Computed values

Compound & Space group & Theory & Remark & Result \\
\hline
Heusler SnCo$_2$Ti & - & DFT-PBEsol & - & unit cell volume (Z = 4) 216.8 Å³ \\
Cu2(OH)3Cl & P21/m & r2SCAN+rVV10 & - & unit cell volume 192.2 Å³; number of atoms in the cell 18 \\
Rb$_6$OBr$_4$ & R$\bar{3}$c, rhombohedral & r2SCAN+rVV10 & - & unit cell volume (hexagonal axes) 2360 Å³; number of formula units Z 6 \\
CuAs2O4 & P42/mbc & BLYP & it relaxed far from the starting structure & unit cell volume (28 atoms) 565.6 Å³ \\
Nb$_2$CaSrO$_6$ & Fm$\bar{3}$m, cubic & DFT (r2SCAN) & - & unit cell volume 518.8 Å³; number of formula units Z 4 \\
L12 titanium trialuminide & Pm$\bar{3}$m, cubic & PET-OMat-S (machine-learned potential) & - & unit cell volume (Z = 1) 63.00 Å³ \\
CrMnSiO$_4$ & Pnma, orthorhombic & r2SCAN+U & - & unit cell volume 318.4 Å³; number of formula units Z 4; volume per atom 11.37 Å³ \\
CsAgCdSe2 & I-4m2 & hybrid DFT (HSE06) & - & unit cell volume (Z = 2) 297.5 Å³ \\
rock-salt caesium fluoride & - & PBE+D3 & - & unit cell volume 229.4 Å³; number of atoms in the cell 8 \\
Al3In3WO12 & R3 & DFT-PBE & - & unit cell volume (hexagonal axes) 646.3 Å³; number of formula units Z 3 \\
Hf3NbCo8 & R3m & DFT (r2SCAN) & - & unit cell volume (hexagonal axes, 36 atoms) 484.6 Å³; volume per atom 13.46 Å³ \\
Ga$_2$Ir$_3$Fe$_3$ & Pmmm, orthorhombic & DFT (r2SCAN) & - & unit cell volume (Z = 1) 106.6 Å³; volume per atom 13.33 Å³ \\
CrPb$_3$O$_6$ & P2$_1$, monoclinic & hybrid DFT (HSE06) & - & unit cell volume (20 atoms) 353.0 Å³ \\
1T-platinum(IV) selenide & P$\bar{3}$m1, trigonal & PBE+D3(BJ) & - & unit cell volume (Z = 1) 59.25 Å³ \\
calcium nitride chloride & R$\bar{3}$m, rhombohedral & DFT-PBEsol & - & unit cell volume (hexagonal axes) 221.5 Å³; number of formula units Z 3 \\
ordered Sr$_{0.5}$Ca$_{1.5}$Pt$_3$Zn & R3m, rhombohedral & PET-MAD-S 1.6 (machine-learned potential) & - & unit cell volume (hexagonal axes, 36 atoms) 680.0 Å³ \\
orthorhombic CoTe2 & Pnnm & r2SCAN+rVV10 & - & unit cell volume (Z = 2) 132.1 Å³; volume per atom 22.01 Å³ \\
ordered Ge$_{0.75}$Si$_{0.25}$ & P$\bar{4}$m2, tetragonal & PET-OMAD-S (machine-learned potential) & - & unit cell volume 87.84 Å³; number of atoms in the cell 4 \\
Sn$_2$Te$_3$ & P$\bar{3}$m1, trigonal & rev-vdW-DF2 & - & unit cell volume (5 atoms) 159.6 Å³ \\
Nb2SSe3 & P3m1 & GFN1-xTB (tight binding) & - & unit cell volume 103.1 Å³; number of formula units Z 1 \\
BeZnTe2 & Pmn21 & PET-MAD-S 1.6+D3(BJ) (machine-learned potential) & - & unit cell volume (8 atoms) 199.8 Å³; volume per atom 24.97 Å³ \\
ordered Sn$_{0.25}$Si$_{0.25}$Ge$_{0.5}$O$_2$ & Imm2, orthorhombic & DFT-PBEsol & - & unit cell volume 233.1 Å³; number of atoms in the cell 24; volume per atom 9.714 Å³ \\
stishovite (silicon(IV) oxide) & - & BKS (force field) & - & unit cell volume (Z = 2) 45.76 Å³ \\
NbRe3 & Cmmm & WC & - & unit cell volume (Z = 2) 123.2 Å³; volume per atom 15.40 Å³ \\
CoIr3Sb4Te4 & R3 & DFT-PBEsol & - & unit cell volume (hexagonal axes) 767.9 Å³; number of atoms in the cell 36 \\
Cu$_2$MgEr$_2$ & P4/mbm, tetragonal & DFT (r2SCAN) & - & unit cell volume 206.5 Å³; number of atoms in the cell 10 \\
NaMgCd3P3 & R3m & DFT (r2SCAN) & - & unit cell volume (hexagonal axes) 538.1 Å³; number of atoms in the cell 24 \\
Sn$_4$Cu$_2$Ag & R$\bar{3}$m, rhombohedral & DFT-PBEsol & - & unit cell volume (hexagonal axes) 438.7 Å³; number of formula units Z 3 \\
FeSr$_2$TlO$_5$ & Cmc2$_1$, orthorhombic & r2SCAN+U & - & unit cell volume 511.9 Å³; number of atoms in the cell 36; volume per atom 14.22 Å³ \\
Ga$_3$Ru$_4$W & R$\bar{3}$m, rhombohedral & rev-vdW-DF2 & - & unit cell volume (hexagonal axes) 336.0 Å³; number of formula units Z 3 \\
AlIn$_2$ScO$_6$ & P$\bar{6}$m2, hexagonal & r2SCAN+rVV10 & - & unit cell volume (10 atoms) 117.8 Å³ \\
potassium metatitanate & Imm2, orthorhombic & DFT (r2SCAN) & - & unit cell volume 186.8 Å³; number of atoms in the cell 12 \\